Computed values

We ran PBE on Mg3CdZn2O6 [P3m1] and found that its volume of the unit cell (12 atoms) is 156.0 Å³.
We ran r2SCAN on Ca2SiTe2Se2 [Cmmm] and found that its conventional cell volume (Z = 2) is 434.1 Å³.
When the barium iron titanium oxide BaFe2TiO6 [R3] is calculated with SevenNet-0 (machine-learned potential), the volume of the conventional unit cell (hexagonal axes) is 369.8 Å³, the number of formula units Z is 3 and the volume per atom is 12.33 Å³.
When SnSSe [P21/m] is calculated with rev-vdW-DF2, the conventional cell volume is 151.0 Å³ and the number of formula units Z is 2.
We ran r2SCAN on Ta2HfGeC2 [P63/mmc] and found that its volume of the unit cell (12 atoms) is 162.5 Å³.
When Zr4GaSnN2 [P-6m2] is calculated with PBEsol, the unit cell volume (Z = 1) is 130.4 Å³ and the volume per atom is 16.30 Å³.
We ran r2SCAN on Mn2RuSn intermetallic [I-4m2] and found that its cell volume V is 123.4 Å³, its number of formula units Z is 2 and its volume per atom is 15.43 Å³.
When the calcium zirconium nitride CaZrN2 [P4/nmm] is calculated with PBEsol, the cell volume is 126.2 Å³, the number of formula units Z is 2 and the volume per atom is 15.78 Å³.
When ordered Sn0.2Si0.7Ge0.1 [Cm] is calculated with r2SCAN, the unit cell volume is 459.4 Å³, the number of atoms in the cell is 20 and the volume per atom is 22.97 Å³.
When the barium magnesium tantalum sulfide Ba3MgTa2S9 [P-3m1] is calculated with HSE06, the cell volume (Z = 1) is 353.8 Å³.
When orthorhombic strontium bismuth niobium oxide is calculated with MS2, the cell volume V is 772.8 Å³ and the number of atoms in the cell is 56.
We ran MACE-MPA-0 (machine-learned potential) on CSiO4 [P-3m1] and found that its cell volume V (12 atoms) is 165.1 Å³ and its volume per atom is 13.76 Å³.
We ran PBEsol on YIr2Zn3 intermetallic [P6/mmm] and found that its conventional cell volume is 98.22 Å³ and its number of atoms in the cell is 6.
We ran r2SCAN on Na15Pb4 [I-43d] and found that its volume of the conventional unit cell is 2302 Å³ and its number of formula units Z is 4.
We ran r2SCAN on C54-titanium disilicide and found that its unit cell volume is 335.3 Å³ and its number of atoms in the cell is 24.
When HoRuSi2 [P21/m] is calculated with r2SCAN, the unit cell volume (Z = 2) is 139.4 Å³.